Calculated properties

Sb2V4O11 (C2/m) by PBE+U => unit cell volume (Z = 2) 413.8 Å³
InAl5As3Bi3 (P3m1) by MS1 => volume of the unit cell 342.5 Å³, number of formula units Z 1
NaOH·3H2O (Cm) by r2SCAN+rVV10 => cell volume V 181.2 Å³, number of atoms in the cell 24
Mg3GaO (Pm-3m) by r2SCAN+rVV10 => cell volume V 75.40 Å³, number of atoms in the cell 5, volume per atom 15.08 Å³
InTaF6 (R-3) by r2SCAN+U => volume of the unit cell (hexagonal axes, 24 atoms) 457.0 Å³
PdAl2 (Fm-3m) by vdW-DF3-opt1 => unit cell volume (12 atoms) 205.3 Å³
CaSn2 (Cmcm) by r2SCAN meta-GGA => conventional cell volume 332.0 Å³, number of atoms in the cell 12, volume per atom 27.67 Å³
BiSb3Se2Te4 (Cm) by PBE+D3(BJ) => conventional cell volume (20 atoms) 603.1 Å³
HfV2Ag2 (Cmcm) by r2SCAN meta-GGA => unit cell volume (Z = 4) 334.5 Å³, volume per atom 16.72 Å³
Te2Se (P63mc) by rev-vdW-DF2 => volume of the unit cell (Z = 2) 179.8 Å³, volume per atom 29.97 Å³
Na2MoOCl5 (I4mm) by HSE06 hybrid DFT => volume of the conventional unit cell 528.3 Å³, number of formula units Z 2
SrO3 (Aea2) by GGA-PBEsol => cell volume 224.6 Å³, number of formula units Z 4
CuBr3 (C2/m) by rVV10 => unit-cell volume (Z = 4) 405.6 Å³
HfFe4Sb (F-43m) by r2SCAN meta-GGA => cell volume V (24 atoms) 348.7 Å³
Ba5Ag2Sn (I4/mcm) by r2SCAN meta-GGA => unit-cell volume (Z = 4) 1316 Å³
CuAuSn (I4/mmm) by GGA-PBE => unit cell volume (12 atoms) 225.1 Å³
Ag2GeSiTe4 (Fmm2) by DFT-LDA => volume of the conventional unit cell 908.5 Å³, number of atoms in the cell 32, volume per atom 28.39 Å³
Sc2Co2Al (Immm) by r2SCAN meta-GGA => cell volume V 156.7 Å³, number of atoms in the cell 10, volume per atom 15.67 Å³
CaTeF6 (Fm-3m) by GGA-PBEsol => unit cell volume (Z = 4) 645.3 Å³
Zr4O (Pm-3m) by r2SCAN meta-GGA => unit-cell volume (Z = 1) 94.31 Å³
ordered TlCl0.5Br0.5 (P4/mmm) by PET-OMAD-S (machine-learned potential) => unit-cell volume 134.2 Å³, number of atoms in the cell 4
Ga4AsP2Sb (I-4) by PBEsol+D3(BJ) => volume of the conventional unit cell 357.8 Å³, number of atoms in the cell 16
Si2CGe (R3m) by PBE+D3(BJ) => cell volume V (hexagonal axes, Z = 3) 189.3 Å³, volume per atom 15.77 Å³
In3Au2Sb5 (C2/m) by r2SCAN meta-GGA => volume of the conventional unit cell (20 atoms) 522.1 Å³
α-cristobalite GaPO4 by r2SCAN+D3(BJ)-ATM => volume of the conventional unit cell 324.4 Å³, number of atoms in the cell 24
TaB (P21/m) by r2SCAN meta-GGA => unit cell volume 45.03 Å³, number of atoms in the cell 4
Ti2Nb3Mo4 (P-3m1) by vdW-DF-cx => volume of the unit cell 144.8 Å³, number of atoms in the cell 9, volume per atom 16.09 Å³
ZrTi3Nb3 (P21/m) by GGA-PBEsol => conventional cell volume (14 atoms) 247.4 Å³
Sr2ZrTiO6 (P4mm) by GGA-PBE => unit cell volume 135.9 Å³, number of atoms in the cell 10, volume per atom 13.59 Å³
Zr2W3Cr (R-3m) by GGA-PBEsol => cell volume V (hexagonal axes) 310.4 Å³, number of atoms in the cell 18, volume per atom 17.25 Å³
USi3 (Pm-3m) by r2SCAN+D4 => volume of the unit cell 64.40 Å³, number of atoms in the cell 4
RuCoNiGe6 (C2/m) by MACE-MPA-0 (machine-learned potential) => unit cell volume (36 atoms) 579.0 Å³